DFT results

formula  symmetry  theory  remark  result
Hf₃Mn₄Ni₉  P-3m1  r²SCAN  the magnetic order is undecided  total magnetic moment 6.82 μB/formula unit
Cs₄As₃  Cmcm  r2SCAN+rVV10  -  magnetic moment 0.00 μB per formula unit
CuVOTe  P4/nmm  PBE+U  another spin order may be lower  net magnetic moment 2.09 μB per formula unit
HfSiO4  I41/amd  HSE06  -  total magnetic moment 0.00 μB per formula unit
Eu2ZnH6  P-3m1  HSE06  another spin order may be lower  total magnetic moment 14.00 μB/formula unit
NaSbSe₂  Fd-3m  r²SCAN  -  magnetic moment per formula unit 0.00 μB
DyBiO₂Cl₂  Pmma  HSE06  4f moments left out  net moment per formula unit 0.00 μB
Sc₂ZnS  R-3m  r²SCAN  -  magnetic moment per formula unit 0.00 μB
BiNiReO₆  P312  r2SCAN+U  -  net magnetic moment 0.00 μB per formula unit
FeCo5B2  P21  r²SCAN  another spin order may be lower  magnetic moment 9.62 μB/formula unit
Sc₃C₂  C2/m  r²SCAN  the magnetic order is undecided  net magnetic moment 0.9 μB/formula unit
Sn(OH)Br  Pbam  r2SCAN+rVV10  -  net magnetic moment 0.00 μB per formula unit
CdP2  Pna21  r2SCAN+rVV10  -  magnetic moment 0.00 μB/formula unit
Fe₃Al₂Sn  P-3m1  PBEsol  another spin order may be lower  net moment 1.04 μB/formula unit
Fe₂B₂O₅  P-1  r2SCAN0  in its own antiferromagnetic order  magnetic moment 0.00 μB/formula unit
Ca₃Pd₃Ga₈  Immm  r²SCAN  -  magnetic moment 0.00 μB per formula unit
SeOCl₂  P-1  r2SCAN+D4  -  total spin moment 0.00 μB/formula unit
Zn₃Mo₂N₄  R3m  r²SCAN  -  total spin moment per formula unit 0.00 μB
Ag2HgS2  Pnnm  r2SCAN+D4  -  total magnetic moment 0.00 μB per formula unit
RbTaF₆  R-3m  r²SCAN  -  M_tot per f.u. 0.00 μ_B
Y₃Ir₂Au  P4/mmm  r²SCAN  -  total magnetic moment per formula unit 0.00 μB
KPt₂S₃  R-3m  r²SCAN  -  total magnetic moment per formula unit 0.00 μB
Mg₂FeNiF₈  Immm  mBJ  another spin order may be lower  magnetic moment 6.0 μB per formula unit
K₂PbF₆  P-31c  PBEsol  -  magnetic moment per formula unit 0.00 μB